Compound  Symmetry  Case  Functional  Thermoelectric power for 10²¹ holes/cm³ at 600 K assuming a relaxation time inversely proportional to the density of states [μV K⁻¹]
thallium hexachlorostannate (Tl₂SnCl₆)  Fm3̄m  temperature: 600, doping: 21  scattering in proportion to the density of states in r2SCAN with spin-orbit coupling  180